First-principles data

Formula & Symmetry & Method & Result \\
\hline
CaCo2Si2N & I4/mmm, #139 & MS-PBEl & cell volume (12 atoms) 164.1 Å³; volume per atom 13.67 Å³ \\
C10H9BrO2 & P-1, #2 & r2SCAN+rVV10 & unit cell volume (Z = 2) 436.9 Å³; volume per atom 9.930 Å³ \\
Mg4Ag5AuInHg & P2/m, #10 & GAM & unit cell volume (Z = 1) 238.6 Å³ \\
Hg2InAlI4 & P1, #1 & DFT-r2SCAN & unit cell volume 323.3 Å³; number of formula units Z 1; volume per atom 40.42 Å³ \\
Zn6LaSc & P4/mmm, #123 & DFT-PBEsol & cell volume 140.1 Å³; number of atoms in the cell 8 \\
Ti2Br3Cl5 & P1 & PET-MAD-S 1.6+D3(BJ) (machine-learned potential) & volume of the conventional unit cell (10 atoms) 267.8 Å³ \\
Fe3Ga2Al & Imma, #74 & DFT-r2SCAN & cell volume (Z = 4) 309.6 Å³ \\
lithium nickel oxide & P4/mmm, #123 & SevenNet-0 (machine-learned potential) & unit cell volume 33.83 Å³; number of atoms in the cell 4 \\
rock-salt TiC & Fm-3m & DFT-HSE06 & conventional cell volume (Z = 4) 79.68 Å³ \\
Lu2SSe2 & Immm, #71 & DFT-r2SCAN & unit-cell volume (10 atoms) 260.2 Å³ \\
Ti2As & Pnma, #62 & DFT-r2SCAN & unit cell volume (12 atoms) 191.7 Å³; volume per atom 15.98 Å³ \\
Ga3AlAs2Sb2 & R3m, #160 & DFT-PBEsol & unit cell volume (hexagonal axes) 617.8 Å³; number of formula units Z 3 \\
W4N3 & I4/mmm & DFT-PBEsol & cell volume V 153.0 Å³; number of formula units Z 2 \\
Ga5AlSb5As & P3m1, #156 & DFT-r2SCAN & conventional cell volume (12 atoms) 333.6 Å³; volume per atom 27.80 Å³ \\
Pd8Si & I4/mmm, #139 & DFT-PBEsol & volume of the unit cell 256.6 Å³; number of formula units Z 2 \\
Ag3Cl5 & C2/m, #12 & DFT-PBEsol & unit-cell volume (16 atoms) 376.5 Å³ \\